C$_2$MnN$_2$SSe (Cm) | r2SCAN+rVV10 (remark: not the ground state) | unit cell volume (14 atoms): 257.5 Å³
SrIrNi (Imma) | r2SCAN meta-GGA | unit-cell volume (12 atoms): 213.7 Å³
NaSc4Se5 (P63/mmc) | r2SCAN+rVV10 | volume of the conventional unit cell (Z = 2): 421.6 Å³
Ru3P4 (P-6m2) | r2SCAN+rVV10 | unit cell volume: 105.2 Å³ | number of formula units Z: 1
Li2BeB4C4 (P21/m) | r2SCAN+rVV10 | volume of the unit cell (22 atoms): 167.4 Å³
Ca$_{4}$Cu$_{6}$AlInSn$_{8}$ (I$\bar{4}$2m) | DFT (PBEsol) | unit cell volume: 860.8 Å³ | number of formula units Z: 2
C3H6Te (P21/c) | r2SCAN+D3(BJ) | cell volume V: 443.1 Å³ | number of atoms in the cell: 40 | volume per atom: 11.08 Å³
In2CrTeO8 (Cmmm, orthorhombic) | r2SCAN meta-GGA | volume of the unit cell: 281.5 Å³ | number of formula units Z: 2
InGaS$_{3}$ (C2/m) | DFT (PBE) | unit cell volume: 451.4 Å³ | number of atoms in the cell: 20 | volume per atom: 22.57 Å³
Ge$_{2}$Si (Imm2) | r2SCAN meta-GGA | conventional cell volume (12 atoms): 261.7 Å³
WTa$_{3}$O$_{8}$ (Pmmm) | DFT (PBE) | unit cell volume: 142.2 Å³ | number of atoms in the cell: 12
RuCoNiSi$_{6}$ (Imm2) | PET-OMat-S (machine-learned potential) | unit cell volume: 248.8 Å³ | number of atoms in the cell: 18 | volume per atom: 13.82 Å³
MnAlZr$_{2}$O$_{5}$N (P31m) | r2SCAN+U | unit cell volume (Z = 3): 355.2 Å³
CaAgSb (P63mc) | mBEEF | unit cell volume: 152.6 Å³ | number of atoms in the cell: 6
LiAl3SiB2O10 (P21) | r2SCAN meta-GGA | volume of the conventional unit cell (34 atoms): 267.9 Å³ | volume per atom: 7.880 Å³
Ba2BeP2 (Ibam) | DFT (PBE) | conventional cell volume: 537.8 Å³ | number of formula units Z: 4 | volume per atom: 26.89 Å³
epsilon-Ti$_{2}$N (P4$_{2}$/mnm) | r2SCAN meta-GGA | cell volume V: 73.62 Å³ | number of formula units Z: 2 | volume per atom: 12.27 Å³
GaAlPSb (R3m) | PET-MAD-S 1.6 (machine-learned potential) | unit cell volume (hexagonal axes, 12 atoms): 293.8 Å³ | volume per atom: 24.48 Å³
SnSi4 (Pnma) | HSE06+D3 | unit cell volume: 438.8 Å³ | number of formula units Z: 4 | volume per atom: 21.94 Å³
Zr$_{4}$Tc (I4/m) | r2SCAN meta-GGA | cell volume V (10 atoms): 210.8 Å³
K$_{7}$AsTe$_{2}$ (C2/m) | DFT (PBE) | unit cell volume: 1946 Å³ | number of formula units Z: 4
Sr3SbO6 (R-3) | r2SCAN meta-GGA | conventional cell volume (hexagonal axes, 60 atoms): 996.0 Å³
Fe$_{3}$GaAsTe$_{3}$ (P$\bar{3}$m1) | r2SCAN meta-GGA | volume of the unit cell (16 atoms): 371.4 Å³
Zr$_{2}$InZn (P4/mmm) | DFT (PBEsol) | cell volume V (Z = 1): 77.82 Å³ | volume per atom: 19.45 Å³
Pb3Zn2STe4 (Cm) | r2SCAN meta-GGA | unit cell volume (20 atoms): 708.7 Å³
ZrTeClI (R3m) | r2SCAN+rVV10+SOC | unit cell volume (hexagonal axes): 366.6 Å³ | number of atoms in the cell: 12
C8H14O4 (P21/c) | r2SCAN+rVV10 | unit cell volume: 452.4 Å³ | number of formula units Z: 2
MnInGaAlO$_{6}$ (P3m1) | r2SCAN meta-GGA | unit cell volume (Z = 1): 105.2 Å³
Ta$_{2}$Cu$_{2}$In (I4/mmm) | HSE06 hybrid DFT | unit-cell volume (10 atoms): 169.2 Å³ | volume per atom: 16.92 Å³
TiCrC2 (R-3m) | DFT (PBE) (remark: doubtful) | unit-cell volume (hexagonal axes): 110.4 Å³ | number of atoms in the cell: 12
Pb$_{4}$O$_{2}$SBr$_{2}$ (C2/m) | rVV10 | conventional cell volume (18 atoms): 471.4 Å³ | volume per atom: 26.19 Å³
K$_{2}$Au$_{2}$TeSe (P$\bar{6}$2m) | DFT (PBE) | unit-cell volume (18 atoms): 584.8 Å³